Formula & Space group & Method & Unit-cell volume [Å³] & Number of formula units Z \\
\hline
tetragonal ZnHgSe2 & P-4m2 & DFT-PBE & 107.8 & 1 \\